DFT results

* Na2ScBiSe2S2 [P2/m]: HSE06+BSE Eb (lowest direct exciton) 0.335 eV
* Y8CoAu2 [C2/m]: DFT (r2SCAN) (remark: metallic, and in good metals electrons carry most of the heat) K/μ 2.17, longitudinal speed of sound 3.70 km/s, speed of sound (transverse waves) 1.98 km/s, Debye-averaged speed of sound 2.21 km/s, Debye temperature TD 220 K, minimum lattice contribution to the thermal conductivity 0.48 W/m·K
* Pb4STe3 [P-1]: DFT (r2SCAN) cell volume per atom 32.6 Å³/atom
* K3DySb2O6 [P-3m1]: DFT (r2SCAN) (remark: 4f moments left out) magnetic moment per atom 0.00 Bohr magnetons per atom
* CdPaF6 [Fm-3m]: hybrid DFT (HSE06) theoretical smallest valence-to-conduction band separation at the same k-point 2.85 eV
* La3(BO3)S3 [P-1]: DFT (r2SCAN) highest polar longitudinal optical phonon frequency 1312 cm⁻¹
* LaYIrPd [F-43m]: DFT (r2SCAN) La 5d partial density of states at the Fermi level per eV per La atom 0.58, La 4f partial density of states at the Fermi level per eV per La atom 0.065, Y 4d partial density of states at the Fermi level per eV per Y atom 0.43, Ir 5d partial density of states at the Fermi level per eV per Ir atom 0.44, Pd 4d partial density of states at the Fermi level per eV per Pd atom 0.16
* Nb2Ir2InSb [I-42d]: DFT (r2SCAN) bulk modulus 184 GPa
* Nb5Ga13 [Cmmm]: r2SCAN with spin–orbit coupling (remark: The undoped crystal's own electrons and holes change the coefficient by 10 μV/K or more up to 10²¹ per cm³ at 300 K, up to 10²¹ at 600 K and up to 10²¹ at 900 K, and the second set's often at heavier doping and lower temperature too. Those values hang on the overlap, and on giving electrons and holes the same relaxation time. HSE06 gives these bands no gap) intrinsic carrier concentration ni at T = 300 K 3.2e+21 cm⁻³, intrinsic carrier concentration ni at T = 600 K 3.3e+21 cm⁻³, intrinsic carrier concentration ni at T = 900 K 3.4e+21 cm⁻³
* Mo4GaS8 [F-43m]: DFT (r2SCAN) a-axis lattice constant 9.782 Å; vs measured: a = 9.73 Å (single crystal, X-ray diffraction)
* CaZrO3 [R3c]: DFT (r2SCAN) magnetic moment per atom 0.00 Bohr magnetons per atom
* InGaZnO4 [P2/m], Al_Ga-H_i pair, ordered alloy structure: hybrid DFT (HSE06) association energy (positive means attraction) for p-type limit, EF = Ev 0.03 eV, association energy (positive means attraction) for EF = Ev + Eg/2 0.03 eV, association energy (positive means attraction) for n-type limit, EF = Ec 0.03 eV, association energy (positive means attraction) for neutral pair from neutral constituents 0.03 eV
* PtGe/Si(100): DFT (r2SCAN) interface energy per unit area 0.319 J/m²
* MnNi8 [I4/mmm]: DFT (r2SCAN) Mn 3d partial density of states at the Fermi level per eV per Mn atom 0.22, Ni 3d partial density of states at the Fermi level per eV per Ni atom 0.80
* Sc11Mg9Pd4 [Cmmm]: DFT (r2SCAN) Bader volume averaged over Sc sites 15.9 Å^3, Bader volume averaged over Mg sites 20.1 Å^3, Bader volume averaged over Pd sites 37.2 Å^3
* CoPtNiAl3 [P4/mmm], point defect Li_Ni, 1 out of 8: DFT (PBEsol) N(E) within ~0.4 eV of EF 0.431 states/eV per atom